Calculations on PtF3 (space group R-3c) with DFT-r2SCAN yield a ρ_calc of 7.635 g/cc, an average nearest-neighbor distance of 2.045 angstrom and a mean interatomic distance between platinum and its 6 nearest neighbouring atoms of 2.045 angstrom. With r2SCAN with HSE06 band edges, we obtain for interstitial P (P_i) in ordered In0.75Al0.25P (space group P-43m) a number of unpaired spins in charge state +3 of 0.00, a number of unpaired spins in charge state +1 of 0.00, a number of unpaired spins in charge state 0 of 1 and a number of unpaired spins in charge state -1 of 0.00.